With r2SCAN, we obtain for Fe$_3$Pb [P6$_3$/mmc, No. 194] a conventional cell volume (Z = 2) of 122.6 Å³. Calculations on Sr2Cd2As3 [C2/m] with SevenNet-l3i5 (machine-learned potential) yield a conventional cell volume of 758.3 Å³ and a number of formula units Z of 4. With r2SCAN, we obtain for Ba$_6$Sr$_3$Pd [R$\bar{3}$m, No. 166] a conventional cell volume (hexagonal axes) of 3492 Å³ and a number of atoms in the cell of 60. With r2SCAN+U, we obtain for LiNd$_3$CuHf(SO$_4$)$_4$(TeO$_3$)$_4$ [P1, No. 1] a conventional cell volume of 594.3 Å³ and a number of atoms in the cell of 42. Calculations on WCuAl$_4$ [I4/mmm, No. 139] with PBEsol yield a conventional cell volume (Z = 2) of 209.7 Å³. Calculations on K$_3$Nd(PO$_4$)$_2$ [P2$_1$/m, No. 11] with r2SCAN yield a conventional cell volume of 401.2 Å³ and a number of formula units Z of 2. With MACE-MPA-0 (machine-learned potential), we obtain for RbLuAsI [R3m] a conventional cell volume (hexagonal axes) of 414.6 Å³, a number of atoms in the cell of 12 and a volume per atom of 34.55 Å³. With r2SCAN, we obtain for SnGeSi2O8 [P3] a conventional cell volume of 213.6 Å³ and a number of atoms in the cell of 12. With r2SCAN+rVV10, we obtain for YbBiBr$_6$ [R3, No. 146] a conventional cell volume (hexagonal axes) of 811.4 Å³ and a number of atoms in the cell of 24. With r2SCAN, we obtain for Mg$_3$Ag [P6$_3$/mmc, No. 194] a conventional cell volume of 158.5 Å³ and a number of atoms in the cell of 8. With SG4, we obtain for Sc2Ir2Zn [Immm] a conventional cell volume (10 atoms) of 172.6 Å³. With EAM (force field), we obtain for Mo3Ni [Cmmm] (remark: doubtful: it relaxed to a cell whose proportions differ from the given one's by over 8%) a conventional cell volume (Z = 2) of 118.9 Å³ and a volume per atom of 14.86 Å³. Calculations on Ta$_4$Ir$_3$Pd [P4/mmm, No. 123] with r2SCAN yield a conventional cell volume of 127.2 Å³ and a number of atoms in the cell of 8. With r2SCAN, we obtain for CuAg$_3$Zn$_2$Si$_2$S$_8$ [C2, No. 5] a conventional cell volume (Z = 2) of 639.8 Å³. With r2SCAN, we obtain for Zr2V2C3N [R-3m] a conventional cell volume (hexagonal axes, Z = 3) of 257.7 Å³. Calculations on Bi$_2$Ge$_3$O$_9$ [P6$_3$/m, No. 176] with PET-OMat-S+D3(BJ) (machine-learned potential) yield a conventional cell volume (Z = 2) of 422.2 Å³.